Computed values

r2SCAN gives LaAgAl₆ [No. 123] an electric field gradient (EFG) V_zz at lanthanum nuclei of 4.72 ×10²¹ V/m², an electric field gradient asymmetry η at the lanthanum nucleus of 0.00, a magnitude of e²qQ/h at the La site of 23.5 MHz, a max. NQR freq. (La) of 5.04 MHz, an electric field gradient (EFG) V_zz at silver nuclei of 4.65 ×10²¹ V/m² and an electric field gradient asymmetry η at the silver nucleus of 0.00.

r2SCAN predicts that TiRh₄Zn₂Ge [No. 123] has an electric field gradient (EFG) V_zz at titanium nuclei of 0.42 ×10²¹ V/m², an electric field gradient asymmetry η at the titanium nucleus of 0.00, a magnitude of e²qQ/h at the Ti site of 2.48 MHz, a max. NQR freq. (Ti) of 0.532 MHz, an electric field gradient (EFG) V_zz at rhodium nuclei of 1.77 ×10²¹ V/m² and an electric field gradient asymmetry η at the rhodium nucleus of 0.94.

r2SCAN+U predicts that VP₄O₁₂ [No. 12] has an electric field gradient (EFG) V_zz at vanadium nuclei of 2.73 ×10²¹ V/m², an electric field gradient asymmetry η at the vanadium nucleus of 0.12, a magnitude of e²qQ/h at the V site of 3.44 MHz and a max. NQR freq. (V) of 0.736 MHz.

r2SCAN+rVV10 predicts that Ag₂HgGeTe₂S₂ [No. 42] has an electric field gradient (EFG) V_zz at silver nuclei of 6.38 ×10²¹ V/m², an electric field gradient asymmetry η at the silver nucleus of 0.46, an electric field gradient (EFG) V_zz at germanium nuclei of -1.38 ×10²¹ V/m², an electric field gradient asymmetry η at the germanium nucleus of 0.93 and a max. NQR freq. (Ge) of 1.01 MHz.

r2SCAN+rVV10 gives CsTaSe₃ [No. 186] an electric field gradient (EFG) V_zz at cesium nuclei of 3.47 ×10²¹ V/m², an electric field gradient asymmetry η at the cesium nucleus of 0.00, a magnitude of e²qQ/h at the Cs site of 0.288 MHz, a max. NQR freq. (Cs) of 0.062 MHz, an electric field gradient (EFG) V_zz at tantalum nuclei of -6.95 ×10²¹ V/m² and an electric field gradient asymmetry η at the tantalum nucleus of 0.00.

r2SCAN+rVV10 predicts that C₂₀H₁₂Ag₂O₄ [No. 15] has an electric field gradient (EFG) V_zz at silver nuclei of -13.8 ×10²¹ V/m² and an electric field gradient asymmetry η at the silver nucleus of 0.93.

r2SCAN+U gives MgZnMnF6 [P-31c] an electric field gradient (EFG) V_zz at magnesium nuclei of 0.41 ×10²¹ V/m², an electric field gradient asymmetry η at the magnesium nucleus of 0.00, a magnitude of e²qQ/h at the Mg site of 1.96 MHz, a max. NQR freq. (Mg) of 0.589 MHz, an electric field gradient (EFG) V_zz at zinc nuclei of 1.58 ×10²¹ V/m² and an electric field gradient asymmetry η at the zinc nucleus of 0.00.

r2SCAN gives Ba₂Nb₂TeO₁₀ [No. 61] an electric field gradient (EFG) V_zz at barium nuclei of -3.87 ×10²¹ V/m², an electric field gradient asymmetry η at the barium nucleus of 0.61, a magnitude of e²qQ/h at the Ba site of 22.1 MHz, a max. NQR freq. (Ba) of 11.7 MHz, an electric field gradient (EFG) V_zz at niobium nuclei of -5.85 ×10²¹ V/m² and an electric field gradient asymmetry η at the niobium nucleus of 0.84.